Simulation summary

Crystal  Symmetry  lab value  Theory  Remark  Formation enthalpy [eV/atom]
orthorhombic Sc₂B  #63  -  DFT-r2SCAN  -  -0.33
pyrochlore La2Hf2O7  Fd-3m  -  rev-vdW-DF2  -  -3.73
tetragonal LuBiO₂I₂  #99  -  HSE06+D3(BJ)  -  -2.10
Li2ZrGeO  P4/mmm  -  DFT-r2SCAN  -  -1.57
tetragonal LaZn₂P₂  #139  -  PET-OMat-S (machine-learned potential)  -  -0.66
α-NbO₂  #88  formation enthalpy -795.3 kJ/mol, or -2.748 eV/atom (α, 298 K)  revTPSS  -  -2.52
rhombohedral NaHCl₂  #166  -  DFT-r2SCAN  -  -1.31
cubic NbNi₇  #225  -  DFT (LDA)  doubtful: it includes the strain energy of another functional's geometry  -0.11